* Al2PtIr (space group P4/mmm), +3% biaxial strain parallel to (001): GGA-PBE min. optical phonon freq. at Γ (imag. as negative) 55.16 cm⁻¹